formula  space group  system  functional  remark  highest-frequency Γ mode without LO–TO splitting [cm⁻¹]
CdAl2O4 (cadmium aluminate)  Pnma, no. 62  -  PBEsol  without LO-TO splitting  739
Sr4Al6O12Se  I-43m  -  HSE06  without LO-TO splitting  935
Sr2CaTe3  P-3m1  -  LDA  without LO-TO splitting  204
Ca2 Cl1 Cr1 O3  P4/nmm, no. 129  -  PET-OMat-S+D3(BJ) (machine-learned potential)  without LO-TO splitting  691
Pt1 Ru1  P4/mmm, no. 123  +6.75% shear strain between [100] and [001]  GAM  without LO-TO splitting  231
As1 Cd2 I1  I-42d, no. 122  on the lattice of Cd2AsBr  HISS  without LO-TO splitting  274
ordered Ca2AsBr0.5I0.5  R-3m, no. 166  -  LDA  without LO-TO splitting  244
C4H6MnN6O3  P21/c, no. 14  -  r2SCAN+rVV10  without LO-TO splitting  3696
SnTe (tin telluride)  R-3m, no. 166  -  rVV10  without LO-TO splitting  155
BaZrIrAl  F-43m  -  LDA  without LO-TO splitting  241
Ag2 Cl4 Pb1  C2/m, no. 12  -  WC  without LO-TO splitting  229
CaZnAl  F-43m  -  HSE06  without LO-TO splitting  215
Al4 Ga3 Sb7  I-4m2, no. 119  -  PBEsol  without LO-TO splitting  334
Al1 Au2 Zr1  P63/mmc, no. 194  -  EAM (force field)  without LO-TO splitting  230
Ag2 Cd1 S2 Se2 Sn1  Fmm2, no. 42  -  r2SCAN+rVV10  without LO-TO splitting  324
In1 O1 Sc1 Y2  P4/mmm, no. 123  -  PBEsol  without LO-TO splitting  415
SrPdAg4  P-6m2  -1% biaxial strain in the (10-10) plane  PBEsol  without LO-TO splitting  219
MgAg2GeS4  P-42m  -  PBEsol  without LO-TO splitting  351
Al2 Se5  C2/m, no. 12  -  r2SCAN+rVV10  has imaginary modes; without LO-TO splitting  457
As1 Cu1 Si1 Te1  R3m, no. 160  -  SevenNet-0 (machine-learned potential)  without LO-TO splitting  312
Ag2 Ca1 Ge2  I4/mmm, no. 139  +2% uniaxial strain along [110]  PBEsol  without LO-TO splitting  259
NbCu2  I4/mmm  on the lattice of NbPt2  PET-OMat-S (machine-learned potential)  without LO-TO splitting  190
Cl5 Mn1 Na3  I4/mcm, no. 140  -  PBEsol  without LO-TO splitting  334
Cd1 Pb2 Se4 Sn1  R3m, no. 160  +1.6% uniaxial strain along [0001]  HSE06  without LO-TO splitting  162